First-principles data

| formula | space group | functional | result |
|---|---|---|---|
| PdBr | R-3m | r2SCAN+rVV10 | E above hull 33 meV atom⁻¹; E_coh per atom 3.23 eV per atom; density of states at the Fermi energy 0.43 per eV per atom; bare electronic specific heat coefficient γ 2.04 mJ/(mol K²); theoretical density 7.06 g/cm3 |
| Sr3Cu4Zn4 | Immm | r2SCAN | E above hull 44 meV atom⁻¹; E_coh per atom 2.58 eV per atom; density of states at the Fermi energy 0.52 per eV per atom; bare electronic specific heat coefficient γ 13.4 mJ/(mol K²); theoretical density 5.51 g/cm3 |
| Ni7Ge | P-6m2, no. 187 | r2SCAN | E above hull 53 meV atom⁻¹; E_coh per atom 4.63 eV per atom; density of states at the Fermi energy 1.32 per eV per atom; bare electronic specific heat coefficient γ 24.80 mJ/(mol K²); theoretical density 9.28 g/cm3 |
| MgPd3Sb | P2/m | r2SCAN | E above hull 87 meV atom⁻¹; E_coh per atom 3.82 eV per atom; density of states at the Fermi energy 0.34 per eV per atom; bare electronic specific heat coefficient γ 4.00 mJ/(mol K²); theoretical density 8.51 g/cm3; heat of formation with spin-orbit effects included -0.504 eV per atom |
| SrBiF6 | R-3m | r2SCAN+rVV10 | E above hull 149 meV atom⁻¹; E_coh per atom 4.16 eV per atom; density of states at the Fermi energy 0.15 per eV per atom; bare electronic specific heat coefficient γ 2.80 mJ/(mol K²); theoretical density 5.80 g/cm3; heat of formation with spin-orbit effects included -2.863 eV per atom |
| Ca5Pd6Sn | Immm | r2SCAN | E above hull 85 meV atom⁻¹; E_coh per atom 3.85 eV per atom; density of states at the Fermi energy 0.37 per eV per atom; bare electronic specific heat coefficient γ 10.4 mJ/(mol K²); theoretical density 6.39 g/cm3; heat of formation with spin-orbit effects included -0.651 eV per atom |
| HfZr2Ir3 | Immm, no. 71 | r2SCAN | E above hull 0.0 meV atom⁻¹; E_coh per atom 7.53 eV per atom; density of states at the Fermi energy 0.30 per eV per atom; bare electronic specific heat coefficient γ 4.26 mJ/(mol K²); theoretical density 14.34 g/cm3; heat of formation with spin-orbit effects included -1.006 eV per atom |
| Ca2ZnGe | P2_1/m, no. 11 | r2SCAN | E above hull 32 meV atom⁻¹; E_coh per atom 2.94 eV per atom; density of states at the Fermi energy 0.07 per eV per atom; bare electronic specific heat coefficient γ 0.64 mJ/(mol K²); theoretical density 3.63 g/cm3 |
| BaPdAs | P213 | r2SCAN+rVV10 | E above hull 0.0 meV atom⁻¹; E_coh per atom 4.31 eV per atom; density of states at the Fermi energy 0.29 per eV per atom; bare electronic specific heat coefficient γ 2.04 mJ/(mol K²); theoretical density 6.88 g/cm3 |
| MgHfZr2N4 | P2/m, no. 10 | r2SCAN | E above hull 35 meV atom⁻¹; E_coh per atom 6.61 eV per atom; density of states at the Fermi energy 0.22 per eV per atom; bare electronic specific heat coefficient γ 4.16 mJ/(mol K²); theoretical density 7.91 g/cm3; heat of formation with spin-orbit effects included -1.783 eV per atom |
| Ni4Pd15Au | P4/mmm, no. 123 | r2SCAN | E above hull 32 meV atom⁻¹; E_coh per atom 4.17 eV per atom; density of states at the Fermi energy 1.00 per eV per atom; bare electronic specific heat coefficient γ 47.2 mJ/(mol K²); theoretical density 11.68 g/cm3; heat of formation with spin-orbit effects included 0.003 eV per atom |
| La2Zn15Ga2 | R-3m, no. 166 | r2SCAN | E above hull 41 meV atom⁻¹; E_coh per atom 2.17 eV per atom; density of states at the Fermi energy 0.21 per eV per atom; bare electronic specific heat coefficient γ 9.5 mJ/(mol K²); theoretical density 7.43 g/cm3 |
| Cr2Mn4Zn3N3 | C2/c, no. 15 | r2SCAN | E above hull 69 meV atom⁻¹; E_coh per atom 3.62 eV per atom; density of states at the Fermi energy 0.29 per eV per atom; bare electronic specific heat coefficient γ 8.3 mJ/(mol K²); theoretical density 6.56 g/cm3 |
| Zr2IrGa8 | P4/mmm, no. 123 | r2SCAN | E above hull 17 meV atom⁻¹; E_coh per atom 4.25 eV per atom; density of states at the Fermi energy 0.35 per eV per atom; bare electronic specific heat coefficient γ 8.9 mJ/(mol K²); theoretical density 8.24 g/cm3; heat of formation with spin-orbit effects included -0.500 eV per atom |
| Nb11W | Immm | r2SCAN | E above hull 5 meV atom⁻¹; E_coh per atom 6.56 eV per atom; density of states at the Fermi energy 1.23 per eV per atom; bare electronic specific heat coefficient γ 34.7 mJ/(mol K²); theoretical density 9.37 g/cm3; heat of formation with spin-orbit effects included -0.002 eV per atom |
| AuAsTeO6 | P-31c, no. 163 | r2SCAN | E above hull 132 meV atom⁻¹; E_coh per atom 3.62 eV per atom; density of states at the Fermi energy 0.08 per eV per atom; bare electronic specific heat coefficient γ 1.62 mJ/(mol K²); theoretical density 6.99 g/cm3; heat of formation with spin-orbit effects included -0.755 eV per atom |